Q: What does r2SCAN give for monoclinic ordered Zr0.25Ti0.75V2 (Cm)?
A: The E above hull is 91 meV per atom, the E_coh per atom is 4.68 eV/atom, the electronic DOS g(E_F) is 1.54 per eV per atom, the unrenormalised electronic heat capacity coefficient is 10.92 mJ/(mol K²) and the ρ is 5.72 g/cm^3.

Q: What does r2SCAN give for Pa2CH2 (P-3m1)?
A: The E above hull is 0.0 meV per atom, the E_coh per atom is 5.51 eV/atom, the electronic DOS g(E_F) is 0.51 per eV per atom, the unrenormalised electronic heat capacity coefficient is 6.00 mJ/(mol K²), the ρ is 11.54 g/cm^3 and the formation energy E_f calculated with spin–orbit coupling (SOC) is -0.537 eV/atom.